Simulation summary

PBEsol run on ScIn3Al2N6 in Cm finished: cell volume = 323.4 Å³, number of formula units Z = 2
r2SCAN run on TiAl3-type NbGa3 finished: cell volume (8 atoms) = 125.3 Å³